Formula & Symmetry & Functional & Result \\
\hline
WMoS4 & P-6m2 & r2SCAN+rVV10 & unit-cell volume 108.6 Å³; number of formula units Z 1; volume per atom 18.10 Å³ \\
YCu2 & Imma & PBE+D3 & cell volume (12 atoms) 205.8 Å³ \\
BaLa5Ga3 & P4 & r2SCAN meta-GGA & conventional cell volume 2426 Å³; number of formula units Z 8 \\
LiTiO2 & Fddd & r2SCAN+U & unit cell volume 291.8 Å³; number of formula units Z 8; volume per atom 9.120 Å³ \\
CsRbTe & F-43m & DFT-LDA & unit-cell volume 605.1 Å³; number of atoms in the cell 12; volume per atom 50.43 Å³ \\
wurtzite InN & P63mc & GGA-PBEsol & volume of the unit cell 61.59 Å³; number of formula units Z 2 \\
MoCo5 & Cmmm & r2SCAN meta-GGA & unit cell volume 136.0 Å³; number of atoms in the cell 12 \\
Sb5Te4 & C2/m & GGA-PBEsol & cell volume V (18 atoms) 554.4 Å³ \\
IrRhNiAl3 & P3m1 & vdW-DF-C09 & volume of the unit cell (Z = 1) 78.45 Å³ \\
NbTaN2 & Pmm2 & r2SCAN meta-GGA & unit cell volume 43.37 Å³; number of atoms in the cell 4 \\
Tl2CuCdBr5 & Cmc21 & r2SCAN+rVV10 & volume of the conventional unit cell 1041 Å³; number of atoms in the cell 36; volume per atom 28.92 Å³ \\
CsZr4Ga2Sb2 & Cmmm & r2SCAN meta-GGA & unit-cell volume (18 atoms) 451.3 Å³ \\
Mo5CuAl2 & P-4m2 & EAM (force field) & unit cell volume (8 atoms) 130.3 Å³; volume per atom 16.29 Å³ \\
Li2Ba4Si4O12Te & I-42m & r2SCAN meta-GGA & conventional cell volume (46 atoms) 865.7 Å³; volume per atom 18.82 Å³ \\
SiSn & Imm2 & SevenNet-0 (machine-learned potential) & conventional cell volume (12 atoms) 327.4 Å³; volume per atom 27.28 Å³ \\
Mg2SnSiAs4 & I-4 & r2SCAN meta-GGA & unit cell volume 407.6 Å³; number of atoms in the cell 16 \\
Y3Zn2 & Cmmm & PET-OMAD-S (machine-learned potential) & unit cell volume (Z = 2) 243.9 Å³; volume per atom 24.39 Å³ \\
macedonite (lead titanate) & - & GGA-PBEsol & cell volume V (5 atoms) 62.92 Å³ \\
Zr3TiO8 & I-42m & PET-MAD-S 1.6+D3(BJ) (machine-learned potential) & unit cell volume 263.2 Å³; number of formula units Z 2; volume per atom 10.97 Å³ \\
A15 Mo3Ge & Pm-3n & DFT-LDA & unit-cell volume (Z = 2) 115.7 Å³ \\
molybdenum antimonide & Im-3m & r2SCAN meta-GGA & cell volume V (40 atoms) 890.4 Å³ \\
iron(III) fluoride & P6322 & r2SCAN+U & unit cell volume (Z = 2) 94.24 Å³; volume per atom 11.78 Å³ \\
CSi7 & R3 & GFN1-xTB (tight binding) & conventional cell volume (hexagonal axes) 416.0 Å³; number of formula units Z 3 \\
NbWSiC3 & P3m1 & HSE06 hybrid DFT & unit cell volume (Z = 1) 73.56 Å³ \\